crystal, space group, case, functional, workfunction [eV]
IrRhGe4, I41/amd, "(110) surface, 8.3 Å film", LDA, 4.77
Ca3Sc2Sn3(0001) slab, P63/mcm, -, r2SCAN, 3.08
Cu2HgSnSe3S(11-1) slab, Cm, Hg termination above Se, r2SCAN, 5.49
Cr2VTe3, P63/mcm, (11-20) surface, r2SCAN+rVV10, 4.79
HfWO4(010) slab, Cmmm, -, r2SCAN, 3.57
Mg5In3(111) slab, Fmmm, -, r2SCAN, 3.88
Zr8C5N3(01-12) slab, R-3m, Zr4C3N termination above Zr4C2N2, r2SCAN, 3.10
AgCu2AsS4(102) slab, I-42m, S termination above AgCu2AsS2, r2SCAN, 5.75
ScRuP(11-21) slab, P-62m, RuP termination above Sc, r2SCAN, 4.18
A15 Ta3Sb(110) slab, -, Sb termination above Ta, r2SCAN, 4.37
Nb2Tc(116) slab, I4/mmm, -, r2SCAN, 3.74
Hf3TaS2Se6, P2/m, "2D slab, 1-layer-thick film", r2SCAN+SOC, 5.01
LaPtGe3(110) slab, P2/m, 12.0 Å thick, HSE06, 3.71
Zr2ZnAs(11-2) slab, P21/m, -, r2SCAN, 4.00
Zr4AlC2(001) slab, Cmcm, Zr termination above C, r2SCAN, 3.04
SrIrSi(001) slab, P4/nmm, Sr termination above Si, r2SCAN+rVV10, 2.62
Fe8N, I4/mmm, "(101) surface, 12.4 Å film", HSE06, 4.52
PtCu3, I4/mmm, "(100) surface, 9.3 Å film", PBEsol, 4.99
BaPt5(10-10) slab, P6/mmm, -, r2SCAN, 3.00
CeMg2Si2-type BaPd2As2(103) slab, -, -, r2SCAN, 3.47
Y3AlN(211) slab, Pm-3m, -, r2SCAN, 2.87
PrCuGe2(010) slab, Cmcm, Pr termination above Ge, r2SCAN, 2.34
LaFe4P12, Im-3, "(110) surface, ending in P over 2 P", r2SCAN, 4.59
Au2InGa(001) slab, P21/m, half a plane of Ga termination above Au, r2SCAN, 4.56
Sc6Pd7Al16, Fm-3m, "(111) surface, ending in 3 Sc over 3 Al", r2SCAN, 3.58
Mg5Zn, P4/mmm, "(110) surface, 11.2 Å film", rev-vdW-DF2, 4.00
Nd2Zn5Sn(001) slab, Cmcm, Zn termination above Zn and Nd, r2SCAN, 4.26
Tb5Tl3(110) slab, I4/mcm, half a plane of Tb termination above Tb2Tl2, r2SCAN, 3.31
Cs2BiF6(111) slab, Fm-3m, 10.7 Å thick, r2SCAN, 5.58
Ta3WMn2(110) slab, P4/mmm, 8.7 Å thick, r2SCAN+rVV10, 4.86
FePt2, -, "(10-10) film, about 13 Å thick", LDA, 5.42
Tm6FeSb2(11-20) slab, P-62m, 2 Tm termination above FeSb2, r2SCAN+rVV10, 3.22